Compound	Symmetry	Case	Theory	Remark	Result
Ti4ON3	Pm-3m	-	r2SCAN meta-GGA	-	Tc using a Morel–Anderson pseudopotential μ* of 0.10 26 K; Tc using a Morel–Anderson pseudopotential μ* of 0.16 19 K
Ba₂LaInSe₄	P2/m	-	r2SCAN+rVV10	-	electron effective mass for density of states calculations 0.72 mₑ; CB effective density of states at 300 K 1.5e+19 cm^-3; gap to the next-higher conduction band 1.36 eV; hole effective mass mp* 0.40 mₑ; hole density-of-states effective mass 0.41 mₑ; effective density of states at the valence band edge at 300 K 6.6e+18 cm^-3
C₃₂H₂₈N₁₀O₄S₂	P1̄	-	r2SCAN+rVV10	-	electron eff. mass (4° off the (100) normal) 1.0 mₑ; b-axis electron effective mass 3.3 mₑ
MgPt₂Al	P4/mmm	-	LAK	doubtful: it includes the strain energy of another functional's geometry	formation energy -0.98 eV per atom
MnO	R-3m	-1.2% biaxial strain in the (0001) plane	rigid-ion Morse (force field)	doubtful	strain energy per atom 2.567 meV per atom; avg. in-plane stress (+ = tension) -3.188 GPa
BaMgOPo	P6₃mc	-	PBEsol+D3(BJ)-ATM+SOC	-	frequency of the lowest Γ-point optical mode (negative values denote imaginary frequencies) 41.97 1/cm
NdAlO₃ (101̄1)/RuP₂ (010)	-	-	r2SCAN+rVV10 with HSE06 band edges	4f levels left out	valence-band offset (NdAlO₃ minus RuP₂) -1.82 eV; conduction-band offset (NdAlO₃ minus RuP₂) 2.81 eV
Zn₂CrS₄	P2₁/m	-	r2SCAN+rVV10	the magnetic order is undecided	magnetization M 0.43 μB/atom
ZrTiAs2	P63mc	-	r2SCAN meta-GGA	metallic, and in good metals electrons carry most of the heat	bulk-to-shear modulus ratio 1.67; longitudinal wave velocity 5.97 km/s; transverse sound velocity 3.44 km/s; average acoustic velocity 3.82 km/s; Debye temperature (ΘD) 428 K; minimum phonon thermal conductivity 1.0 W/m·K
trigonal BaSi₂	-	-	DFT-LDA	-	frequency of the lowest Γ-point optical mode (negative values denote imaginary frequencies) 147.1 1/cm
V₅O₆	C2/m	-	HSE06 hybrid DFT	-	computed bandgap 1.28 eV
La₂RhIrAs₂O₂	P4̄m2	-	r2SCAN meta-GGA	-	volume-normalised absorption cross-section of a small spherical particle in water over 400–700 nm 11 μm²/μm³; volume-normalised absorption cross-section of a small spherical particle in water over 700–1350 nm 7.7 μm²/μm³
Ba₃Y₂O₆	I4/mmm	p-type transport	r2SCAN + spin-orbit coupling	-	(S²σ/τ)_max at T = 300 K subject to abs(S) ≥ 100 μV/K 5.7 ×10¹⁰ W/(m K² s)
double perovskite Y₂CoMnO₆	-	neutral cobalt vacancy, μ_Co at the Co-rich limit	r2SCAN+U	-	ΔM_tot -1 μ_B
InMoO₄	P2₁/c	-	r2SCAN+U	-	elastic shear modulus 67.4 GPa; Young's modulus (Y) 179 GPa; Poisson's ratio (μ) 0.33; calculated density 6.33 g cm⁻³; modulus of hydrostatic compression 171 GPa; universal anisotropy index A^U 0.42
NaCl-type CsH	-	-	r2SCAN+rVV10	-	n(Cs 5p) per atom summed over filled states 6.0; band center ε_5p − E_VBM of occupied Cs states -8.45 eV; n(H 1s) per atom summed over filled states 1.6; band center ε_1s − E_VBM of occupied H states -0.69 eV
Ca3(BO3)2	R-3c	-	r2SCAN meta-GGA	-	C11 228 GPa; C12 126 GPa; C13 42.2 GPa; C33 105 GPa; C44 24.1 GPa; C14 7.3 GPa
paraelectric Sn₂P₂S₆	-	-	r2SCAN meta-GGA	-	tin phonon band centre 71 1/cm; phosphorus phonon band centre 405 1/cm; sulfur phonon band centre 228 1/cm
CsPuCl5	C2/c	-	r2SCAN+rVV10	-	Pu-projected spin moment magnitude from a calculation with spin-orbit coupling 3.63 μ_B; total spin magnetization with SOC 3.85 μB per formula unit
MgSnN₂	I4̄2d	-	r2SCAN meta-GGA	-	atomic volume 13.9 Å³ per atom
NiIr₄CuGa₂	P4/mmm	-	r2SCAN meta-GGA	-	n(Ga 4s) per atom summed over filled states 1.2; normalized first moment of the occupied Ga 4s projected density of states about EF -7.88 eV; n(Ga 4p) per atom summed over filled states 2.4; normalized first moment of the occupied Ga 4p projected density of states about EF -4.68 eV
(0001)-oriented glaserite-type K₃ScV₂O₈ surface	-	-	r2SCAN+rVV10	-	E_vac − E_CBM (semilocal DFT) 2.91 eV; surface semilocal IP 6.43 eV
Mg₂IrIn	I4̄m2	-	r2SCAN meta-GGA	-	Vzz at the In nucleus -5.62 ×10²¹ V/m²; EFG asymmetry (In) 0.00; absolute value of eQV_zz/h at the indium nucleus 105 MHz; highest nuclear quadrupole resonance frequency of indium 17.5 MHz
CoNi	Pmma	10 GPa	DFT (PBEsol)	-	atomic volume 10.0 Å³ per atom
BaBe₂MnF₈	C2/m	-	r2SCAN+U	-	ΔE_hull 36 meV per atom; calculated density 3.56 g cm⁻³
Ti₂WGa	P4/mmm	-	r2SCAN+rVV10	-	magnetization M 0.00 μB/atom
MgCdSi₂P₄	I4̄	silicon vacancy, Wyck. 2d, x/a = 0, y/b = 0.5, z/c = 0.75	r2SCAN with HSE06 band edges	further charges may be stable	unpaired-electron count n_unp at a net charge of +2 0.00; unpaired-electron count n_unp at a net charge of +1 1; unpaired-electron count n_unp at a net charge of 0 0.00; unpaired-electron count n_unp at a net charge of -3 1
RbH₂I₃	P1̄	-	r2SCAN+rVV10	-	formation energy -0.55 eV per atom
Mg₄PtAg₂	R3̄m	-	r2SCAN meta-GGA	metallic, and in good metals electrons carry most of the heat	bulk-to-shear modulus ratio 2.13; longitudinal wave velocity 4.17 km/s; transverse sound velocity 2.24 km/s; average acoustic velocity 2.50 km/s; Debye temperature (ΘD) 279 K; minimum phonon thermal conductivity 0.68 W/m·K
SrY₂Ir₉	R3̄m	-	r2SCAN meta-GGA	-	calculated density 15.5 g cm⁻³
ordered In₀.₅Al₁.₅O₃	Pna2₁	-	r2SCAN meta-GGA	-	atomic volume 10.1 Å³ per atom
Cu2B2S3Se	Pc	-	HSE06 hybrid DFT	-	computed bandgap 2.57 eV